Simulation summary

| Formula | Symmetry | Functional | Formation energy [eV/atom] | experiment |
|---|---|---|---|---|
| CaPdH2 | R-3m | vdW-DF-cx | -0.53 | - |
| rhombohedral Be2SiO4 | R-3 | r²SCAN | -3.01 | formation enthalpy -2145 kJ/mol (trigonal) |
| tetragonal Sc2NbVO8 | I-4m2 | HSE | -3.08 | - |
| monoclinic K2HgSiS2Se2 | C2 | r²SCAN | -0.94 | - |
| BaMgMo3O8 | P63mc | r²SCAN | -2.38 | - |
| cubic Laves phase SrRh2 | - | r²SCAN | -0.28 | - |
| triclinic C12H9Br2IN2Zn | P-1 | r2SCAN+rVV10 | -0.08 | - |
| orthorhombic ScTi2N3 | Immm | PET-MAD-S 1.6 (machine-learned potential) | -2.07 | - |
| rhombohedral B4Al3Sb4As3 | R3m | MACE-MPA-0 (machine-learned potential) | 0.14 | - |
| ZrSe | Cmcm | r²SCAN | -1.46 | - |
| orthorhombic BaZn2(BO3)2 | P212121 | r²SCAN | -2.44 | - |
| orthorhombic LaMgRhIn3 | Pmma | r²SCAN | -0.65 | - |